Computed values

Formula, Space group, Functional, Result
Na₂Pb₂Se₆U, C2/m, r²SCAN+rVV10, conventional cell volume (Z = 2) 624.1 Å³
AlGaIn₂P₄, P3m1, r2SCAN meta-GGA, unit cell volume (8 atoms) 184.2 Å³